According to PET-OMat-S (machine-learned potential), HfFeNiSi2 [I-4m2] (-2.4% uniaxial strain along [001], other dimensions held) has a lowest optical phonon at the zone centre (negative if imaginary) of 137.9 cm⁻¹.